Compound & Space group & System & Functional & Frequency below which heat is carried in 100 nm grains (50%) [cm-1] & Frequency below which heat is carried in 100 nm grains (90%) [cm-1] \\
\hline
Dy2Be2GeO7 & P-421m & at 300 K & r2SCAN & 68 & 301 \\
LiBa$_{2}$ReN$_{4}$ & P2$_{1}$/m & T/K = 300 & r2SCAN & 56 & 350 \\